Calculated properties

orthorhombic Ba3SnTi2O9 (space group Cmm2) by SevenNet-0+D3(BJ) (machine-learned potential) -> unit-cell volume 406.7 Å³, number of formula units Z 2, volume per atom 13.56 Å³
rhombohedral CoAlO3 (space group R-3) by PET-OMat-S (machine-learned potential) -> unit-cell volume (hexagonal axes) 262.2 Å³, number of formula units Z 6
orthorhombic Pd4Ge (space group Cmmm) by DFT (PBEsol) -> unit-cell volume (10 atoms) 154.7 Å³
Co2Ni4Pt3 (space group C2/m) by SOGGA11 -> unit-cell volume 236.6 Å³, number of atoms in the cell 18, volume per atom 13.14 Å³
Na2MgZrTe4 (space group P2/m) by r2SCAN meta-GGA -> unit-cell volume 232.9 Å³, number of atoms in the cell 8
cubic AlPd3 (space group Pm-3m) by EAM (force field) -> unit-cell volume 60.63 Å³, number of formula units Z 1
Zr2AlN (space group C2/m) by HSEsol -> unit-cell volume (8 atoms) 127.9 Å³
face-centered cubic hafnium by SCAN -> unit-cell volume (4 atoms) 86.90 Å³
Cu4In4Se7S (space group Imm2) by r2SCAN meta-GGA -> unit-cell volume (32 atoms) 772.4 Å³
rock salt hafnium nitride by SCAN -> unit-cell volume (Z = 4) 90.77 Å³
tetragonal BaGa4 (space group I4/mmm) by r2SCAN meta-GGA -> unit-cell volume 224.1 Å³, number of atoms in the cell 10
tetragonal CaNi5N4 (space group P-4m2) by r2SCAN meta-GGA -> unit-cell volume (20 atoms) 301.6 Å³